Calculated properties

Al2TeSe4 (space group I4/m, tetragonal), -3% axial strain along [110] at fixed cross-section | r2SCAN | lowest optical phonon at the zone centre (negative if imaginary) 92.02 cm⁻¹ | mean electronic relative permittivity 7.868 | long-wavelength refractive index (mean over directions) 2.805
TiAgB (space group Cmcm), +1.2% biaxial strain in the (100) plane | PBEsol | lowest optical phonon at the zone centre (negative if imaginary) 146.2 cm⁻¹
CdI2-type silicon disulfide, +2.25% axial strain along [11-20] at fixed cross-section | PBEsol+D3 | lowest optical phonon at the zone centre (negative if imaginary) 232.0 cm⁻¹
Pb2GeTe2F2 (space group P-4m2, tetragonal) | PBEsol+SOC | lowest optical phonon at the zone centre (negative if imaginary) 14.36 cm⁻¹
Zr6NiGa2 (space group P-62m, hexagonal), at 6 GPa | r2SCAN | lowest optical phonon at the zone centre (negative if imaginary) 111.0 cm⁻¹
Sc2TiSnN (space group P4/mmm, tetragonal) | PBEsol | lowest optical phonon at the zone centre (negative if imaginary) 135.8 cm⁻¹
SrC2N2Se2 (space group C2/c, monoclinic) | r2SCAN | lowest optical phonon at the zone centre (negative if imaginary) 30.45 cm⁻¹ | mean electronic relative permittivity 3.476 | long-wavelength refractive index (mean over directions) 1.864
HgCl (space group I4/mmm) | rev-vdW-DF2 | lowest optical phonon at the zone centre (negative if imaginary) 38.66 cm⁻¹
LuCoC2 (space group Amm2, orthorhombic), [001], [010] shear strain component = +0.75% | PET-OMat-S (machine-learned potential) | lowest optical phonon at the zone centre (negative if imaginary) 170.4 cm⁻¹
W8Hg (space group I4/mmm, tetragonal), using the Ta8Hg cell parameters | r2SCAN | lowest optical phonon at the zone centre (negative if imaginary) -40.92 cm⁻¹
Zn4S2SeTe (space group I-42m, tetragonal) | PBEsol | lowest optical phonon at the zone centre (negative if imaginary) 72.14 cm⁻¹
Ti4IrAg (space group P4/mmm, tetragonal) | HISS | lowest optical phonon at the zone centre (negative if imaginary) 88.67 cm⁻¹